First-principles data

monoclinic PbWO4 (Cc) by HSE06 → unit cell volume 344.4 Å³, number of atoms in the cell 24